Compound & Symmetry & Case & Method & Remark & Result \\
\hline
AgNi$_3$Sr$_2$As$_4$ & P$\bar{4}$m2 & - & r²SCAN & - & imaginary dielectric function ε$_2$ (interband only) at 0.5 eV 58; imaginary dielectric function ε$_2$ (interband only) at 0.75 eV 51; imaginary dielectric function ε$_2$ (interband only) at 1 eV 38; imaginary dielectric function ε$_2$ (interband only) at 1.25 eV 20; imaginary dielectric function ε$_2$ (interband only) at 1.5 eV 14; imaginary dielectric function ε$_2$ (interband only) at 2 eV 6.3 \\
BiZnBa$_2$Sb & Cmc2$_1$ & conduction-band electrons & r2SCAN + SOC & The undoped crystal's own electrons and holes change the coefficient by 10 μV/K or more up to 10¹⁹ per cm³ at 600 K and up to 10¹⁹ at 900 K, and the second set's often at heavier doping and lower temperature too. Those values hang on the gap, and on giving electrons and holes the same relaxation time. r2SCAN usually makes a gap too narrow. HSE06 gives these bands a gap of 0.25 eV & maximum power factor divided by relaxation time at 300 K with a Seebeck coefficient magnitude of at least 100 μV/K 1.1 ×10¹⁰ W/(m K² s); maximum power factor divided by relaxation time at 600 K with a Seebeck coefficient magnitude of at least 100 μV/K 11 ×10¹⁰ W/(m K² s) \\